When V4O5(PO4)2 (P1) is calculated with r2SCAN+U, the free path beyond which half of the heat is carried at 300 K by the Boltzmann equation in r2SCAN+U is 31.3 nm and the share of the heat-carrying phonons' scattering that is by four-phonon collisions at 300 K by the Boltzmann equation in r2SCAN+U is 5.5 %.
We ran r2SCAN+U on Ca2 Mo1 O6 Ta1 (P21/m, monoclinic) and found that its free path beyond which half of the heat is carried at 300 K by the Boltzmann equation in r2SCAN+U is 28.5 nm, its share of the heat-carrying phonons' scattering that is by four-phonon collisions at 300 K by the Boltzmann equation in r2SCAN+U is 8.3 % and its rise in the lattice thermal conductivity in r2SCAN+U at 300 K with one isotope of each element is 0.47 %.
We ran r2SCAN+U on La2 Ni2 O5 (C2/c, monoclinic) and found that its free path beyond which half of the heat is carried at 300 K by the Boltzmann equation in r2SCAN+U is 20.8 nm and its share of the heat-carrying phonons' scattering that is by four-phonon collisions at 300 K by the Boltzmann equation in r2SCAN+U is 8.0 %.